DFT results

BiGdCaRaO6 (space group C2/c) by r²SCAN -> magnetic moment 0.00 μB per atom
VInTlBr6 (space group P-31c) by r2SCAN+U+rVV10 -> magnetic moment 0.00 μB per atom
Al4W (space group Cm) by HSE06 -> magnetic moment 0.03 μB per atom
SnPt3O8 (space group R-3m) by HSE06 -> magnetic moment 0.00 μB per atom
Pb3TlO3F (space group Pm) by r2SCAN+rVV10 -> magnetic moment 0.00 μB per atom
Co3Si (space group Pmmn) by r²SCAN -> magnetic moment 1.00 μB per atom
Co3BeSi4 (space group R3) by r²SCAN -> magnetic moment 0.00 μB per atom
CuNaK2Cl5 (space group Cmc21) by r2SCAN+U+rVV10 -> magnetic moment 0.00 μB per atom